Computed values

r2SCAN run on Sr6Cu2In [Immm] finished: density of electronic states at εF = 0.75 per eV per atom
r2SCAN run on Hf4AuIn3 [I4/mmm] finished: mass density = 12.66 g/cm3, average nearest-neighbour interatomic distance = 3.049 angstrom, unit cell dimension a = 4.346 angstrom, unit cell dimension c = 17.44 angstrom, average distance from the Au site to its 12 nearest neighbors = 3.051 angstrom
r2SCAN run on Zr4Zn6Al3Sn3 [Fmmm] finished: volume per atom = 17.9 A^3/atom
HSE06 + SOC run on CuMg2GaSe4 [I-42m], conduction electrons finished: maximum PF/τ at room temperature = 1.7 ×10¹⁰ W/(m K² s), maximum PF/τ at 600 K = 5.5 ×10¹⁰ W/(m K² s), maximum PF/τ at 900 K = 13 ×10¹⁰ W/(m K² s)
r2SCAN run on IrSi on Si(001), with segregated As finished: areal energy density of the interface = 1.18 J m-2
r²SCAN + SOC run on CoPSe [Pbca] (remark: The undoped crystal's own electrons and holes change the coefficient by 10 μV/K or more up to 10¹⁹ per cm³ at 900 K, and the second set's often at heavier doping and lower temperature too. Those values hang on the gap, and on giving electrons and holes the same relaxation time. r2SCAN usually makes a gap too narrow) finished: undoped electrical conductivity over relaxation time along the a axis at 600 K = 0.0016 ×10¹⁸ per Ω m s, undoped electrical conductivity over relaxation time along the a axis at 900 K = 0.052 ×10¹⁸ per Ω m s, σbb/τ at zero doping and T = 600 K = 0.0037 ×10¹⁸ per Ω m s, σbb/τ at zero doping and T = 900 K = 0.10 ×10¹⁸ per Ω m s, undoped electrical conductivity over relaxation time along the c axis at 600 K = 0.0016 ×10¹⁸ per Ω m s, undoped electrical conductivity over relaxation time along the c axis at 900 K = 0.053 ×10¹⁸ per Ω m s
r²SCAN+SOC run on (001) AuCu3In surface [Imma], 12.7 Å film finished: mean density of states in a window of roughly ±0.2 eV centred on EF = 0.278 states/eV per atom
r²SCAN+rVV10 with HSE06 band edges run on HgZn2Se3 [Cc], antisite zinc on the mercury sublattice, in the growth that favours it most finished: defect formation energy E^f for a mid-gap Fermi level = 0.00 eV
r2SCAN run on Cu2HgGeSe2S2 [C2], at 300 K finished: third-order force as a percentage of the second-order force for classical thermal displacements = 23, four-phonon percentage of the total scattering rate of heat-carrying phonons = 25, off-diagonal contribution to lattice thermal conductivity in percent = 7
r2SCAN run on Ag2Ga [P-62m], (10-11) surface finished: surface energy σ = 0.84 J m-2
r²SCAN+rVV10 run on YMgScSe4 [Imma] finished: VB1–VB2 splitting = 0.00 eV
HSE06 run on Cs2CaCd2Se4 [C2/m], -2% biaxial strain in the (010) plane finished: computed band gap = 2.43 eV
r2SCAN run on La2Ce2O5Se2 [I4/mmm] finished: VB1–VB2 splitting = 0.00 eV
r²SCAN+rVV10 run on C2H2CaO4 [P43212] finished: K/G = 2.86, longitudinal sound velocity = 5.07 km s⁻¹, speed of sound (transverse waves) = 2.48 km s⁻¹, average sound velocity = 2.78 km s⁻¹, Debye temperature = 368 K, amorphous limit of the lattice thermal conductivity = 1.1 W/(m·K)
r²SCAN shifted to the HSE06 gap run on MgZnSe2 [P3m1] finished: computed excess of the optical onset over the energy gap = 0.05 eV, energy at which direct absorption first reaches 10 per micrometre = 3.68 eV, direct absorption coefficient at 589 nm = 0.00 per μm, ideal solar cell efficiency for a 0.5 μm thick absorber with direct absorption only = 14.2 %
r²SCAN+rVV10 run on C8H20Cl3NPd [Immm] finished: hole effective mass along the b axis = 38 m₀
r²SCAN+rVV10 run on paramelaconite (Cu4O3) finished: mass density = 6.13 g/cm3, atomisation energy per atom = 4.24 eV per atom [lab value: density 6.04 g/cm³ (paramelaconite, tetragonal)]
r2SCAN run on Fe5Pt4Au [P4/nmm] finished: mass density = 14.76 g/cm3, ΔE vs. competing phases = 19 meV/atom, atomisation energy per atom = 5.21 eV per atom, Fermi-level density of states = 0.59 per eV per atom
HSE06 run on Ba3In3N5 [C2/c] finished: computed minimum direct energy gap = 1.69 eV
r²SCAN+rVV10 run on La4SnBi2Se [P2/m] finished: ε′(633 nm) = 6.9, imaginary relative permittivity (2nk) at 633 nm = 8.8
PBEsol run on ZrNbC2 [R-3m] finished: shear modulus = 199 GPa, Young modulus = 483 GPa [lab value: Zr0.5Nb0.5C (alloy, Fm-3m): Young's modulus 451 GPa (before irradiation)]
r²SCAN+rVV10 run on non-crystalline O7Si93 (mass density 2.376 g cm⁻³) (remark: a learned potential made the glass) finished: electronic dielectric constant εel = 19.1, static dielectric constant ε0 = 21.4
r2SCAN run on U3Si2C2 [I4/mmm] finished: E_f = -0.40 eV per atom
r2SCAN run on (001) post-perovskite CaPtO3 surface, CaO-terminated, with O beneath, from the bulk band edges finished: E_vac − E_CBM = 2.35 eV
r²SCAN+rVV10 run on NaSr2InCl6 [R3] finished: computed band gap = 3.78 eV
r2SCAN run on ordered In0.8Al0.2Sb [Cm] finished: electron effective mass m* = 0.03 m₀
r²SCAN, against HSE06's band edges run on YBi3O6 [R-3], lead-on-bismuth substitution finished: depth of the donor charge transition level from the CBM = 2.46 eV, distance of the deepest charge transition level from the closer band edge = 1.05 eV, EA − EV = 1.05 eV
r²SCAN+rVV10 run on K2PbCeS4 [P2/m] finished: E_hull = 0.0 meV/atom, atomisation energy per atom = 4.26 eV per atom, mass density = 4.19 g/cm3, formation energy with SOC = -1.529 eV per atom
r2SCAN run on HfZrIr6 [P4/mmm] finished: plasma frequency ωp = 5.85 eV, root mean square (RMS) electron velocity on the Fermi surface = 5.61 ×10⁵ m/s, ρλ = 8.76 ×10⁻¹⁶ Ω m², smallest intraband plasma frequency = 5.78 eV, max. plasma freq. = 6.00 eV, product of bulk resistivity and mean free path (ρ0λ) along the optimal axis = 8.41 ×10⁻¹⁶ Ω m²
r²SCAN+rVV10 with HSE06 band edges run on Sc3In3ZrSe8 [R-3m], antisite zirconium on the scandium sublattice, in the growth that favours it most finished: ΔEf(q = +1) with the Fermi energy at the VBM = 0.30 eV, ΔEf(q = 0) with the Fermi energy at the VBM = 0.25 eV
r²SCAN+rVV10 with HSE06 band edges run on P63/mmc InSe(0001) on Fm-3m CaF2(111) finished: valence-band edge of InSe above that of CaF2 = 4.00 eV, conduction-band edge of InSe above that of CaF2 = -4.37 eV
r2SCAN run on Pb2ZrTiO6 [P4mm], neutral Zr vacancy, Zr-rich finished: formation energy without structural relaxation = 18.15 eV